First-principles data

We ran r²SCAN+rVV10 with HSE06 band edges on rhombohedral Bi$_{2}$Te$_{2}$S (0001) covered by orthorhombic GaO$_{2}$H (100) and found that its valence offset (film less substrate) is -3.44 eV and its conduction offset (film less substrate) is 1.85 eV. We ran r2SCAN on NaCuH3 (P-1) and found that its mean Bader basin volume (Na) is 11.1 Å³, its mean Bader basin volume (Cu) is 19.1 Å³ and its mean Bader basin volume (H) is 11.8 Å³.